Computed values

| Formula | Symmetry | Case | Method | Remark | Result |
|---|---|---|---|---|---|
| La2CrSbO7 | Imma | - | HSE06 | - | electronic permittivity 4.24; refractive index 2.06; birefringence 0.046; reflectance below the gap 0.120; electronic polarisability 18.1 Å³ per formula unit |
| ScZnIn2 | Cmcm | - | r2SCAN | - | states at the Fermi level per eV per atom of its element (Sc 3d) 0.62; states at the Fermi level per eV per atom of its element (Zn 3d) 0.007; states at the Fermi level per eV per atom of its element (In 5s) 0.033; states at the Fermi level per eV per atom of its element (In 5p) 0.20 |
| rhombohedral Lu2(CN2)3 (lutetium carbodiimide) | R32 | - | HSE06 | - | formation energy -0.77 eV per atom |
| sulvanite-type Cu3NbTe4 | - | tellurium vacancy | HSE06 | - | transition level above valence band (+1/0) 0.61 eV; transition level below conduction band (+1/0) 0.91 eV; transition level above valence band (0/-1) 1.46 eV; transition level below conduction band (0/-1) 0.06 eV |
| orthorhombic F7 Si1 Y1 | Pmmn | - | r²SCAN+rVV10 | - | theoretical band gap 7.44 eV |
| CdI2-type VI2 | P-3m1 | +3% uniaxial strain along [1-100], other dimensions held | rVV10 | without LO-TO splitting | highest zone-center phonon 187 cm⁻¹ |
| MgTi5 | P-6m2 | at 10 GPa | HSE06 | - | density of states within about 0.2 eV of the Fermi level 0.490 states/eV per atom |
| tetragonal I5 Rb2 S1 Ta1 | I4mm | using the Rb2TaSBr5 cell parameters | RS-DDH | - | theoretical band gap 1.68 eV |
| rhombohedral La1 O12 Sb5 | R-3m | nitrogen-on-oxygen substitution, 18h position, fractional coordinates 0.13, 0.87, 0.72 | HSE06 | - | transition level above valence band (+3/+2) 0.47 eV; transition level below conduction band (+3/+2) 4.23 eV; transition level above valence band (0/-1) 2.07 eV; transition level below conduction band (0/-1) 2.63 eV |
| Cs4Ag2BiSb | Amm2 | - | r²SCAN+rVV10 shifted to the HSE06 gap | - | refractive index at long wavelengths 2.67; electronic permittivity 7.14; refractive index at 589 nm 3.81; birefringence at long wavelengths 0.411; birefringence at 589 nm 1.438; onset of direct absorption at 1 per μm 1.88 eV |
| triclinic C10H13ClN4O3 | P-1 | - | r²SCAN+rVV10 | - | mean Bader charge (C) 0.74 e; mean Bader charge (H) 0.14 e; mean Bader charge (O) -1.25 e; mean Bader charge (N) -1.30 e; mean Bader charge (Cl) -0.32 e |
| Rh on InGaP2(110) | - | - | r²SCAN with HSE06 band edges | this method failed a lab check: a barrier's change between two contacts on one III–V crystal; this method failed a lab check: a barrier's change between two nitrides or other such compounds on Si or Ge | electron barrier 1.04 eV; hole barrier 0.70 eV |
| I4/mcm Zr2Ni(110) on Pbcn W2C(010) | - | - | r²SCAN+rVV10 | - | work of separation 5.13 J/m²; shortest distance across 2.25 Å; contact potential -1.21 eV |
| orthorhombic Bi2 O1 Se2 | Cmc21 | - | r²SCAN+SOC | The undoped crystal's own electrons and holes change the coefficient by 10 μV/K or more up to 10¹⁸ per cm³ at 600 K and up to 10¹⁹ at 900 K, and the second set's often at heavier doping and lower temperature too. Those values, of which some even have their sign reversed, hang on the gap, and on giving electrons and holes the same relaxation time. r2SCAN usually makes a gap too narrow. HSE06 gives these bands a gap of 0.79 eV | undoped carriers of each sign (300 K) 7e+13 per cm³; undoped carriers of each sign (600 K) 7.9e+16 per cm³; undoped carriers of each sign (900 K) 1.3e+18 per cm³ |
| a-Ge11Ga8Se81 | - | - | r²SCAN+rVV10 | a learned potential made the glass | density 4.260 g/cm³; Young's modulus 15.604 GPa; mean coordination 2.437; mean bond length 2.382 Å; formation energy -0.136 eV/atom |
| rhombohedral B6 Cr1 O18 Sr6 Y1 | R-3 | - | r²SCAN+U and HSE06 | - | electronic permittivity 3.03; ionic permittivity 7.08; refractive index 1.74; birefringence 0.032; reflectance below the gap 0.073; electronic polarisability 37.8 Å³ per formula unit |
| sibirskite (CaBO2(OH)) | - | at a temperature of 600 K | r2SCAN | - | cubic forces at classical thermal displacements percent of harmonic 21; four phonon percent of heat carrying phonons scattering 29; tunnelling percent of conductivity 28 |
| rhombohedral IrF3 (iridium trifluoride) | R-3c | oxygen-on-fluorine substitution, under the most favorable growth conditions for the defect | r²SCAN with HSE06 band edges | - | formation energy with Fermi level in mid gap 0.18 eV |
| rhombohedral Br6 In2 Np1 Tl1 | R3 | - | r²SCAN+U | - | formation energy -1.26 eV per atom |
| monoclinic La1 Nb3 O9 | P21/m | - | r2SCAN | - | bulk modulus 133 GPa |
| Ag(111)/Ti5Si3(10−10) (Mn5Si3 structure) | - | - | r²SCAN+rVV10 | - | work of separation 2.39 J/m²; work of adhesion (at most twice the metal's surface energy) 2.39 J/m²; contact angle 22 degrees; spacing 2.03 Å |
| orthorhombic Cr2 S4 Y1 | Imma | - | r2SCAN | - | Curie Weiss temperature -26 K |
| trigonal Mo3 S7 Se1 V1 | P3m1 | - | LDA | - | magnetic moment 0.03 μB per atom |
| monoclinic Li2 Pb1 S2 Se2 Sn1 | P2 | +1.5% equibiaxial strain in (001), other strain components zero | r2SCAN | - | theoretical smallest direct gap 2.393 eV |